tetragonal Fe3Co2Ni (space group P4/mmm, #123) was studied in r2SCAN, where its cell volume equals 68.64 Å³ and its number of formula units Z equals 1.
trigonal SrLu2Hf4S12 (space group P-31m, #162) was studied in r2SCAN+rVV10, where its cell volume equals 463.4 Å³, its number of formula units Z equals 1 and its volume per atom equals 24.39 Å³.
Within GFN1-xTB (tight binding), trigonal SnGe7 (space group P3m1, #156) is found to have a cell volume of 201.8 Å³ and a number of formula units Z of 1.
Within r2SCAN, CoInSn (space group F-43m) is found to have a cell volume (Z = 4) of 231.2 Å³ and a volume per atom of 19.26 Å³.